{"formula": "AuSiAs", "sg": "Cc", "xc": "optB86b-vdW", "magnetic moment [μB per atom]": 0.00}